1. tetragonal Cu2Cd3Ge2S8 in P-4, tetragonal, (100) surface: DFT-r2SCAN surface formation energy 0.47 J/m^2
2. orthorhombic Ti3BBi in Cmcm, orthorhombic: DFT-r2SCAN plasma energy 3.31 eV, rms electron group velocity at E_F 3.19 ×10⁵ m/s, interconnect figure of merit ρλ 15.3 ×10⁻¹⁶ Ω m², ω_p,min 2.83 eV, largest intraband plasma frequency 3.94 eV, ρλ along the most favorable axis 11.0 ×10⁻¹⁶ Ω m²
3. karrooite (MgTi2O5) in Cmcm: DFT-r2SCAN optical dielectric constant 5.02, lowest zone-center optical phonon frequency 59 1/cm, wavenumber of the highest vibrational mode at the Brillouin zone center with TO–LO splitting 923 1/cm, average polar-mode frequency ⟨ω⟩ 119 1/cm, smallest principal static dielectric constant 21.8
4. rhombohedral HfZrN2 (hafnium zirconium nitride) in R-3m, rhombohedral: DFT-PBEsol bulk modulus B 276 GPa
5. triclinic AuSb2H4F16 in P-1, triclinic: r2SCAN+rVV10 E_above_hull 0.0 meV/atom, cohesive energy per atom 3.44 eV atom⁻¹, ρ 4.53 g/cm³, SOC-corrected formation energy -2.004 eV atom⁻¹
6. tetragonal TaRuPd2 intermetallic in P4/mmm, tetragonal: DFT-r2SCAN DOS at the Fermi level (SOC included) 0.78 per eV per atom
7. orthorhombic C2Cl4N3P in Cmcm, orthorhombic, -1% uniaxial deformation along [001]: DFT (LDA) (remark: doubtful) directionally averaged hole effective mass (harmonic mean) 2.222 m0
8. KPbB5O9 in P21/c: DFT-r2SCAN stiffness coefficient c46 5.2 GPa
9. P-3m1 PtSe2(0001) on top of Fm-3m Ni(111): r2SCAN+rVV10 work of interfacial separation 1.71 J/m^2, shortest film–substrate distance 2.23 Å, contact potential -0.0192 eV
10. monoclinic CaCuAuGeS4 in C2, monoclinic: PET-OMAD-S+D3(BJ) (machine-learned potential) average volume per atom 19.0 Å^3/atom
11. tetragonal TiZnAl2 intermetallic in P4/mmm, tetragonal, (101) surface: DFT-r2SCAN work function Φ 4.10 eV
12. orthorhombic MgFeCrO4 (magnesium iron chromium oxide) in Imma, orthorhombic: r2SCAN+U stiffness coefficient c44 94.9 GPa, stiffness coefficient c55 94.2 GPa, stiffness coefficient c66 50.6 GPa